DFT results

TaNb3C2N2 (space group P3m1) was studied in optB86b-vdW, where its cell volume equals 90.27 Å³, its number of formula units Z equals 1 and its volume per atom equals 11.28 Å³.

MgBeH4 (space group I-4) was studied in r2SCAN, where its cell volume (12 atoms) equals 132.5 Å³ and its volume per atom equals 11.04 Å³.

B2 HfPt was studied in r2SCAN, where its cell volume (2 atoms) equals 36.42 Å³.

PtNiSi2 (space group Pmn21) was studied in PET-MAD-S 1.6 (machine-learned potential), where its cell volume equals 108.8 Å³, its number of formula units Z equals 2 and its volume per atom equals 13.60 Å³.

C11H8Cl2N2OS (space group P-1) was studied in r²SCAN+rVV10, where its cell volume (Z = 2) equals 572.5 Å³.

Pd3BiSbSe2 (space group C2/m) was studied in PBE, where its cell volume equals 614.7 Å³ and its number of formula units Z equals 4.

Within HSE06, Hf3Pt (space group Pm-3n) is found to have a cell volume (Z = 2) of 157.0 Å³.

Within r2SCAN, FeO(OH) (space group P213) is found to have a cell volume (Z = 4) of 125.6 Å³.

ScCu2Au8 (space group C2/m) was studied in r2SCAN, where its cell volume equals 366.3 Å³ and its number of formula units Z equals 2.

CuCd2AlS4 (space group I-4) was studied in r²SCAN+D4, where its cell volume equals 341.0 Å³ and its number of formula units Z equals 2.

Within PET-OMAD-S (machine-learned potential), TaRuCoAl (space group P4mm) is found to have a cell volume (Z = 1) of 54.35 Å³.

Within r2SCAN, HfPt4 (space group I4/m) is found to have a cell volume (Z = 2) of 161.2 Å³ and a volume per atom of 16.12 Å³.

Within rVV10, C6H14N4O6 (space group P21/c) is found to have a cell volume (Z = 2) of 511.7 Å³ and a volume per atom of 8.528 Å³.

Within PET-OMat-S (machine-learned potential), NbFeSb (space group F-43m) is found to have a cell volume (12 atoms) of 211.8 Å³.

Within r2SCAN, Li2Au (space group P6/mmm) is found to have a cell volume (Z = 1) of 44.52 Å³ and a volume per atom of 14.84 Å³.

Within EAM (force field), Fe2CoNi4 (space group Imm2) is found to have a cell volume of 156.0 Å³, a number of formula units Z of 2 and a volume per atom of 11.14 Å³.

TaMo3S8 (space group P-6m2) was studied in GFN1-xTB (tight binding) (remark: doubtful: it relaxed to a cell whose proportions differ from the given one's by over 8%), where its cell volume (Z = 1) equals 211.7 Å³.

Within r²SCAN+D4, SiH2F2 (space group P21/c) is found to have a cell volume of 264.8 Å³ and a number of formula units Z of 4.

Within PBE, HgS2 (space group Pa-3) is found to have a cell volume of 280.2 Å³, a number of formula units Z of 4 and a volume per atom of 23.35 Å³.

Within r2SCAN, C14 YOs2 (space group P63/mmc) is found to have a cell volume of 214.4 Å³, a number of atoms in the cell of 12 and a volume per atom of 17.87 Å³.

Within PBE+U, Mg2CrAs2O9 (space group Iba2) is found to have a cell volume of 822.6 Å³, a number of atoms in the cell of 56 and a volume per atom of 14.69 Å³.

TlNaCdSnS4 (space group I-4) was studied in revPBE0+SOC, where its cell volume equals 456.3 Å³ and its number of atoms in the cell equals 16.

Within r²SCAN+rVV10, BaSiS3 (space group P212121) is found to have a cell volume (Z = 4) of 509.2 Å³.

Within PBEsol, Sc4NiPt2Cu (space group R-3m) is found to have a cell volume (hexagonal axes) of 400.0 Å³, a number of atoms in the cell of 24 and a volume per atom of 16.67 Å³.

Pb3HfZr2O9 (space group P4/mmm) was studied in PBE, where its cell volume equals 218.4 Å³, its number of atoms in the cell equals 15 and its volume per atom equals 14.56 Å³.

Within mBEEF, SrY2F8 (space group P4/mmm) is found to have a cell volume of 172.7 Å³, a number of formula units Z of 1 and a volume per atom of 15.70 Å³.

Within r2SCAN, AcAlSi (space group I41md) is found to have a cell volume of 301.6 Å³, a number of atoms in the cell of 12 and a volume per atom of 25.13 Å³.

Within HSE06+D3, DySeF (space group Pnma) is found to have a cell volume of 248.9 Å³, a number of formula units Z of 4 and a volume per atom of 20.74 Å³.

Within HISS, Au4CuSi (space group P4/mmm) is found to have a cell volume (6 atoms) of 106.3 Å³ and a volume per atom of 17.71 Å³.

Within vdW-DF2, HgTe (space group P6422) is found to have a cell volume of 222.7 Å³ and a number of formula units Z of 3.

Within PBEsol, Ga3ScO6 (space group Cm) is found to have a cell volume (20 atoms) of 223.4 Å³.

Within PET-OMAD-S (machine-learned potential), Zn3Hg2Se2Te3 (space group Cm) is found to have a cell volume of 563.1 Å³ and a number of atoms in the cell of 20.